[MACE-MPA-0 (machine-learned potential)] SrCu2SiSe4 (space group I-42m), on the lattice of CaCu2SiSe4: frequency of the lowest Γ-point optical mode (negative values denote imaginary frequencies) = 24.19 1/cm
[PBEsol] As3Ga2In (space group P3m1): frequency of the lowest Γ-point optical mode (negative values denote imaginary frequencies) = 42.96 1/cm, directionally averaged lattice thermal conductivity κL at 300 K = 17.10 W m⁻¹ K⁻¹, phonon thermal conductivity κph in the plane normal to c at 300 K = 18.26 W m⁻¹ K⁻¹, c-axis lattice thermal conductivity at 300 K = 14.78 W m⁻¹ K⁻¹, direction-averaged lattice contribution to the thermal conductivity at 300 K with every element isotopically pure = 17.25 W m⁻¹ K⁻¹
[PBEsol] MgBeGe2P4 (space group I-4): frequency of the lowest Γ-point optical mode (negative values denote imaginary frequencies) = 109.0 1/cm
[r2SCAN+rVV10] GeBi2Te4 (space group R-3m), on the lattice of SnBi2Te4: frequency of the lowest Γ-point optical mode (negative values denote imaginary frequencies) = -32.99 1/cm